Calculated properties

Calculations on MgPb2ZnSe4 (space group P-42m) (on the lattice of MgCd2ZnSe4) with r²SCAN yield a calculated smallest direct gap of 1.033 eV.
Calculations on ordered LaZr0.5Ti0.5Ir (space group Ibam, orthorhombic) with r²SCAN yield a worst-axis resistivity scaling figure of merit ρ0 × λ of 17.4 ×10⁻¹⁶ Ω m².
With r2SCAN+rVV10, we obtain for WSb2Se5 (space group P1) a volumetric mass density of 6.36 g/cm^3, an E_hull (compound itself excluded from the hull) of 43 meV/atom and a cohesive energy of 3.80 eV/atom.
With rVV10, we obtain for the lithium zirconium iodide Li2ZrI6 (space group R-3, rhombohedral) a calculated Eg of 1.53 eV.
With r²SCAN, we obtain for the (100) face of beryllium zinc phosphide Be2ZnP2 (space group P-4m2, tetragonal) a specific surface energy of 0.60 J m⁻².
Calculations on half-Heusler NiYSb with r²SCAN yield a specific heat (300 K) of 0.270 J g⁻¹ K⁻¹.
Calculations on mobile holes (h⁺) in barium calcium niobium oxide Ba3CaNb2O9 (space group P-3m1, trigonal) with r2SCAN + SOC yield a thermopower S with 1e+18 carriers/cm³ at 600 K of 818 μV K⁻¹, a thermopower S with 1e+19 carriers/cm³ at 600 K of 619 μV K⁻¹, a thermopower S with 1e+20 carriers/cm³ at 600 K of 421 μV K⁻¹ and a thermopower S with 1e+21 carriers/cm³ at 600 K of 223 μV K⁻¹.
With HSE06, we obtain for Al3AgAs2Se2 (space group C2, monoclinic) a V/N of 23.7 Å³/atom.
Calculations on the lanthanum gallium nitride La2GaN3 (space group C2/c, monoclinic) (T/K = 300) with r²SCAN yield a cubic force at classical thermal amplitudes (% of harmonic) of 15, a 4ph percentage of the scattering rate of heat-carrying modes of 10 and a percent of lattice heat conduction due to interband phonon tunneling of 16.
With r2SCAN + SOC, we obtain for electron carriers in MgSr4Si2N6 (space group Fddd, orthorhombic) a peak relaxation-time-normalized power factor at room temperature with S at least 100 μV K⁻¹ in absolute value of 2.5 ×10¹⁰ W/(m K² s) and a peak relaxation-time-normalized power factor at 600 K with S at least 100 μV K⁻¹ in absolute value of 12 ×10¹⁰ W/(m K² s).
With DD-RSH-CAM, we obtain for interstitial Sb in PbSb2O6-type CaSb2O6 (space group P-31m) a (3+/+) charge transition level above the VBM of 3.66 eV and a (3+/+) charge transition level below the CBM of 3.04 eV.
Calculations on intermetallic TiCoRhIn (space group F-43m, cubic) (double counting: fixed, bands: r2scan, kelvin: 600) with r2SCAN+DMFT at 600 K with a fixed double counting, paramagnetic yield a DMFT bandgap Eg in the PM phase of 0.0 eV, a largest long-lived local moment along one axis in paramagnetic DMFT of 0.65 μ_B and a largest equal-time local moment along one axis in DMFT of 1.53 μ_B.